| Crystal | Symmetry | Theory | Isobaric heat capacity C_p at 300 K (PBEsol) [J/(mol K)] |
|---|---|---|---|
| La3AlO | Pm-3m | PBEsol, quasi-harmonic to first order, at constant pressure, with the electrons' part, if any | 120.0 |
| NNb₂Si₃Zr₃ | P6₃/mcm | PBEsol, quasi-harmonic to first order, at constant pressure, with the electrons' part, if any | 198.9 |
| CuOPTh | P4/nmm | PBEsol, quasi-harmonic to first order, at constant pressure | 90.0 |
| PrInSn2 | P4/mmm | PBEsol, quasi-harmonic to first order, at constant pressure, with the electrons' part, if any | 102.0 |
| NbSiSb | P4/nmm | PBEsol, quasi-harmonic to first order, at constant pressure | 68.7 |
| Ca2Zn2HfN4 | R-3m | PBEsol, quasi-harmonic to first order, at constant pressure, with the electrons' part, if any | 187.2 |
| AlMoTi₂ | Fm-3m | PBEsol, quasi-harmonic to first order, at constant pressure | 92.8 |
| YCuSi | P63/mmc | PBEsol, quasi-harmonic to first order, at constant pressure, with the electrons' part, if any | 70.8 |
| Sb₄Zr₅ | P6₃/mcm | PBEsol, quasi-harmonic to first order, at constant pressure, with the electrons' part, if any | 223.2 |
| AgCaP | P-62m | PBEsol, quasi-harmonic to first order, at constant pressure | 72.3 |
| Al₃BMo₂Zr₃ | P6₃/mcm | PBEsol, quasi-harmonic to first order, at constant pressure, with the electrons' part, if any | 201.6 |
| BaIn2O4 | P21/m | PBEsol, quasi-harmonic to first order, at constant pressure | 149.1 |